Crystal, Space group, Theory, Remark, Result
V2CuSn, P-1, r²SCAN, -, unit-cell volume 492.2 Å³; number of atoms in the cell 32
HfPd6Zn, P4/mmm, DFT-LDA, -, unit cell volume (8 atoms) 115.5 Å³
Fe7Ni, Fm-3m, HSE, not the ground state, unit cell volume (Z = 4) 400.0 Å³
CdCl2 (cadmium chloride), R-3m, PBE+D3(BJ), -, "volume of the unit cell (hexagonal axes, Z = 3) 227.1 Å³; volume per atom 25.24 Å³"
In2PAs, F-43m, optB88-vdW, -, unit cell volume 1813 Å³; number of formula units Z 16
Mg4MnSTe4, I-4, PET-OMat-S+D3(BJ) (machine-learned potential), -, cell volume V (20 atoms) 599.0 Å³
Ti2Os3Si, Cmcm, r²SCAN, -, volume of the unit cell 333.4 Å³; number of formula units Z 4
Sb2S3, Pnma, HSE06+D3, -, cell volume V (Z = 4) 459.6 Å³
anti-CdCl2-type cesium oxide, -, GGA-PBEsol, -, cell volume V (hexagonal axes) 304.2 Å³; number of atoms in the cell 9
CsCl-type RuGa, -, PW91, -, volume of the unit cell 27.90 Å³; number of formula units Z 1
Cs2SeI4, I4/mmm, HSE, -, cell volume V (Z = 2) 758.3 Å³
CdAl2HfO6, P-6m2, SevenNet-0 (machine-learned potential), -, conventional cell volume 126.0 Å³; number of formula units Z 1
Ta4NbHfC4, C2/m, PET-OMat-S (machine-learned potential), -, volume of the conventional unit cell (Z = 2) 263.6 Å³
SnSiS4, P-4m2, DFT-LDA, -, conventional cell volume 130.4 Å³; number of formula units Z 1
CsCl-type YAu, -, r²SCAN, -, cell volume V 46.18 Å³; number of formula units Z 1; volume per atom 23.09 Å³
PdInF5, Pnna, r²SCAN, -, volume of the conventional unit cell 395.9 Å³; number of atoms in the cell 28
BeGeSb2, I-42d, r2SCAN+D3(BJ), -, unit cell volume 399.0 Å³; number of atoms in the cell 16
In7P4As3, R3m, GFN1-xTB (tight binding), -, "unit cell volume (hexagonal axes, Z = 3) 1141 Å³"
InGaTe2, P6_3mc, r2SCAN+rVV10, -, volume of the conventional unit cell (8 atoms) 265.1 Å³
TaMo13As, P4/nmm, r²SCAN, -, volume of the conventional unit cell 476.1 Å³; number of atoms in the cell 30
BaNH (barium imide), P4/nmm, r2SCAN+rVV10, -, unit cell volume (Z = 2) 91.92 Å³
SrZn2PbTeSe3, Pm, GGA-PBEsol, -, volume of the conventional unit cell (Z = 1) 223.5 Å³; volume per atom 27.94 Å³
ZrRuPt2, P4/mmm, r²SCAN, -, volume of the conventional unit cell 63.16 Å³; number of atoms in the cell 4
LuScO3 (lutetium scandate), Pnma, SevenNet-l3i5 (machine-learned potential), -, unit cell volume (20 atoms) 242.1 Å³